trigonal CaNbSbO<sub>6</sub> in P-31c, no. 163 by r2SCAN => rms vibrational amplitude of calcium along a single axis at T = 298 K 0.091 angstrom, rms vibrational amplitude of niobium along a single axis at T = 298 K 0.083 angstrom, rms vibrational amplitude of antimony along a single axis at T = 298 K 0.072 angstrom, rms vibrational amplitude of oxygen along a single axis at T = 298 K 0.089 angstrom
orthorhombic AgNiF<sub>3</sub> in Pnma, no. 62 by r2SCAN+U => rms vibrational amplitude of silver along a single axis at T = 298 K 0.121 angstrom, rms vibrational amplitude of nickel along a single axis at T = 298 K 0.079 angstrom, rms vibrational amplitude of fluorine along a single axis at T = 298 K 0.120 angstrom
NiSiF6 in R-3 by r2SCAN+U => rms vibrational amplitude of nickel along a single axis at T = 298 K 0.076 angstrom, rms vibrational amplitude of silicon along a single axis at T = 298 K 0.070 angstrom, rms vibrational amplitude of fluorine along a single axis at T = 298 K 0.096 angstrom
monoclinic Rb<sub>5</sub>TlCl<sub>6</sub> in C2/m, no. 12 by r2SCAN+rVV10 => rms vibrational amplitude of rubidium along a single axis at T = 298 K 0.168 angstrom, rms vibrational amplitude of thallium along a single axis at T = 298 K 0.175 angstrom, rms vibrational amplitude of chlorine along a single axis at T = 298 K 0.175 angstrom
orthorhombic Ca<sub>4</sub>AsNTe in Cmcm, no. 63 by r2SCAN+rVV10 => rms vibrational amplitude of calcium along a single axis at T = 298 K 0.111 angstrom, rms vibrational amplitude of arsenic along a single axis at T = 298 K 0.099 angstrom, rms vibrational amplitude of nitrogen along a single axis at T = 298 K 0.085 angstrom, rms vibrational amplitude of tellurium along a single axis at T = 298 K 0.090 angstrom
A15 Cr<sub>3</sub>Ge by r2SCAN => rms vibrational amplitude of chromium along a single axis at T = 298 K 0.064 angstrom, rms vibrational amplitude of germanium along a single axis at T = 298 K 0.065 angstrom
monoclinic CuMg<sub>2</sub>V<sub>2</sub>O<sub>8</sub> in P2<sub>1</sub>/c, no. 14 by r2SCAN => rms vibrational amplitude of copper along a single axis at T = 298 K 0.078 angstrom, rms vibrational amplitude of magnesium along a single axis at T = 298 K 0.077 angstrom, rms vibrational amplitude of vanadium along a single axis at T = 298 K 0.064 angstrom, rms vibrational amplitude of oxygen along a single axis at T = 298 K 0.083 angstrom
monoclinic HgIn<sub>4</sub>Te<sub>3</sub> in P2/c, no. 13 by r2SCAN+rVV10 => rms vibrational amplitude of mercury along a single axis at T = 298 K 0.150 angstrom, rms vibrational amplitude of indium along a single axis at T = 298 K 0.151 angstrom, rms vibrational amplitude of tellurium along a single axis at T = 298 K 0.129 angstrom
trigonal Mg<sub>2</sub>In<sub>2</sub>Te<sub>5</sub> in P-3m1, no. 164 by r2SCAN+rVV10 => rms vibrational amplitude of magnesium along a single axis at T = 298 K 0.156 angstrom, rms vibrational amplitude of indium along a single axis at T = 298 K 0.137 angstrom, rms vibrational amplitude of tellurium along a single axis at T = 298 K 0.134 angstrom
La2EuS4 in I-42d by r2SCAN => rms vibrational amplitude of lanthanum along a single axis at T = 298 K 0.085 angstrom, rms vibrational amplitude of europium along a single axis at T = 298 K 0.092 angstrom, rms vibrational amplitude of sulfur along a single axis at T = 298 K 0.091 angstrom
triclinic CuWO<sub>4</sub> by r2SCAN => rms vibrational amplitude of copper along a single axis at T = 298 K 0.086 angstrom, rms vibrational amplitude of tungsten along a single axis at T = 298 K 0.066 angstrom, rms vibrational amplitude of oxygen along a single axis at T = 298 K 0.084 angstrom
tetragonal Nb<sub>2</sub>FeNiSn<sub>2</sub> in I-42d, no. 122 by r2SCAN => rms vibrational amplitude of niobium along a single axis at T = 298 K 0.061 angstrom, rms vibrational amplitude of iron along a single axis at T = 298 K 0.061 angstrom, rms vibrational amplitude of nickel along a single axis at T = 298 K 0.064 angstrom, rms vibrational amplitude of tin along a single axis at T = 298 K 0.063 angstrom
tetragonal In<sub>2</sub>S<sub>3</sub> by r2SCAN => rms vibrational amplitude of indium along a single axis at T = 298 K 0.112 angstrom, rms vibrational amplitude of sulfur along a single axis at T = 298 K 0.103 angstrom
Sr3WO6 in R-3 by r2SCAN => rms vibrational amplitude of strontium along a single axis at T = 298 K 0.083 angstrom, rms vibrational amplitude of tungsten along a single axis at T = 298 K 0.068 angstrom, rms vibrational amplitude of oxygen along a single axis at T = 298 K 0.091 angstrom
AuCu3-type TmTl<sub>3</sub> by r2SCAN => rms vibrational amplitude of thulium along a single axis at T = 298 K 0.126 angstrom, rms vibrational amplitude of thallium along a single axis at T = 298 K 0.125 angstrom
B2 VRu by r2SCAN => rms vibrational amplitude of vanadium along a single axis at T = 298 K 0.078 angstrom, rms vibrational amplitude of ruthenium along a single axis at T = 298 K 0.076 angstrom
MgCd2S3 in Cmc21 by r2SCAN => rms vibrational amplitude of magnesium along a single axis at T = 298 K 0.119 angstrom, rms vibrational amplitude of cadmium along a single axis at T = 298 K 0.130 angstrom, rms vibrational amplitude of sulfur along a single axis at T = 298 K 0.115 angstrom
monoclinic ZrS<sub>2</sub> in P2<sub>1</sub>/m, no. 11 by r2SCAN => rms vibrational amplitude of zirconium along a single axis at T = 298 K 0.079 angstrom, rms vibrational amplitude of sulfur along a single axis at T = 298 K 0.084 angstrom
monoclinic SrGa<sub>2</sub>O<sub>4</sub> in P2<sub>1</sub>/c, no. 14 by r2SCAN => rms vibrational amplitude of strontium along a single axis at T = 298 K 0.093 angstrom, rms vibrational amplitude of gallium along a single axis at T = 298 K 0.079 angstrom, rms vibrational amplitude of oxygen along a single axis at T = 298 K 0.103 angstrom
baddeleyite (ZrO<sub>2</sub>) by r2SCAN => rms vibrational amplitude of zirconium along a single axis at T = 298 K 0.054 angstrom, rms vibrational amplitude of oxygen along a single axis at T = 298 K 0.073 angstrom
pyrite-type FeSe<sub>2</sub> by r2SCAN => rms vibrational amplitude of iron along a single axis at T = 298 K 0.056 angstrom, rms vibrational amplitude of selenium along a single axis at T = 298 K 0.058 angstrom
monoclinic Na3YCl6 in P21/c by r2SCAN+rVV10 => rms vibrational amplitude of sodium along a single axis at T = 298 K 0.191 angstrom, rms vibrational amplitude of yttrium along a single axis at T = 298 K 0.125 angstrom, rms vibrational amplitude of chlorine along a single axis at T = 298 K 0.170 angstrom
triclinic SrZr(PO<sub>4</sub>)<sub>2</sub> in P-1, no. 2 by r2SCAN => rms vibrational amplitude of strontium along a single axis at T = 298 K 0.101 angstrom, rms vibrational amplitude of zirconium along a single axis at T = 298 K 0.068 angstrom, rms vibrational amplitude of phosphorus along a single axis at T = 298 K 0.072 angstrom, rms vibrational amplitude of oxygen along a single axis at T = 298 K 0.098 angstrom
MnCoSb in Fm-3m by r2SCAN => rms vibrational amplitude of manganese along a single axis at T = 298 K 0.086 angstrom, rms vibrational amplitude of cobalt along a single axis at T = 298 K 0.068 angstrom, rms vibrational amplitude of antimony along a single axis at T = 298 K 0.070 angstrom
Mg3VO4 in Cmmm by r2SCAN+U => rms vibrational amplitude of magnesium along a single axis at T = 298 K 0.063 angstrom, rms vibrational amplitude of vanadium along a single axis at T = 298 K 0.055 angstrom, rms vibrational amplitude of oxygen along a single axis at T = 298 K 0.064 angstrom
cubic Zr<sub>9</sub>Co<sub>7</sub>In<sub>14</sub> in Fm-3m, no. 225 by r2SCAN => rms vibrational amplitude of zirconium along a single axis at T = 298 K 0.077 angstrom, rms vibrational amplitude of cobalt along a single axis at T = 298 K 0.077 angstrom, rms vibrational amplitude of indium along a single axis at T = 298 K 0.092 angstrom
2H-LaBr<sub>2</sub> by r2SCAN+rVV10 => rms vibrational amplitude of lanthanum along a single axis at T = 298 K 0.110 angstrom, rms vibrational amplitude of bromine along a single axis at T = 298 K 0.127 angstrom
Sr2Pt(OH)8 in P21/c by r2SCAN => rms vibrational amplitude of strontium along a single axis at T = 298 K 0.094 angstrom, rms vibrational amplitude of platinum along a single axis at T = 298 K 0.074 angstrom, rms vibrational amplitude of oxygen along a single axis at T = 298 K 0.106 angstrom, rms vibrational amplitude of hydrogen along a single axis at T = 298 K 0.164 angstrom
tetragonal TlIO<sub>4</sub> in I4<sub>1</sub>/a, no. 88 by r2SCAN => rms vibrational amplitude of thallium along a single axis at T = 298 K 0.167 angstrom, rms vibrational amplitude of iodine along a single axis at T = 298 K 0.140 angstrom, rms vibrational amplitude of oxygen along a single axis at T = 298 K 0.176 angstrom
tetragonal CuPS<sub>3</sub> in P4<sub>2</sub>/mnm, no. 136 by r2SCAN => rms vibrational amplitude of copper along a single axis at T = 298 K 0.138 angstrom, rms vibrational amplitude of phosphorus along a single axis at T = 298 K 0.106 angstrom, rms vibrational amplitude of sulfur along a single axis at T = 298 K 0.121 angstrom
tetragonal BaSeS<sub>2</sub> in P-42<sub>1</sub>m, no. 113 by r2SCAN+rVV10 => rms vibrational amplitude of barium along a single axis at T = 298 K 0.106 angstrom, rms vibrational amplitude of selenium along a single axis at T = 298 K 0.102 angstrom, rms vibrational amplitude of sulfur along a single axis at T = 298 K 0.107 angstrom
antiperovskite MgNi<sub>3</sub>C by r2SCAN => rms vibrational amplitude of magnesium along a single axis at T = 298 K 0.099 angstrom, rms vibrational amplitude of nickel along a single axis at T = 298 K 0.106 angstrom, rms vibrational amplitude of carbon along a single axis at T = 298 K 0.072 angstrom